| crystal | symmetry | case | method | remark | result |
|---|---|---|---|---|---|
| Sc4AuS2 | Cmcm | - | DFT-r2SCAN | - | resistivity times mean free path along worst axis 57.8 ×10⁻¹⁶ Ω m² |
| α-titanium nitride bromide | - | Fe-for-Ti substitution, in equilibrium with the phases into which the crystal would decompose | r²SCAN+rVV10 with HSE06 band edges | further charges may be stable | formation energy with Fermi level at valence band top (charge +1) 1.87 eV; formation energy with Fermi level at valence band top (charge 0) 2.17 eV; formation energy with Fermi level at valence band top (charge -1) 2.99 eV |
| Ge7C | Amm2 | -0.8% biaxial strain in the (001) plane | PET-MAD-S 1.6 (machine-learned potential) | - | lowest optical phonon at the zone centre (negative if imaginary) 62.98 cm⁻¹ |
| NbCo4Ni | F-43m | - | DFT-r2SCAN | - | states at the Fermi level 1.18 per eV per atom |
| L-antimony(III) oxyfluoride | - | - | DFT-HSE06 | - | theoretical band gap 4.33 eV |
| Ti6RuAl | C2/m | - | DFT-r2SCAN | - | permittivity at 633 nm (ε1) 2.7; permittivity at 633 nm (ε2) 27 |
| La-Al-O glass (cation ratio La:Al = 56:44) | - | - | r²SCAN+rVV10 | a learned potential made the glass | electronic dielectric constant 3.66; static dielectric constant 19.0 |
| Mg3BeTe4 | I-42m | - | DFT-r2SCAN | - | shear modulus 18 GPa; Young's modulus 47 GPa |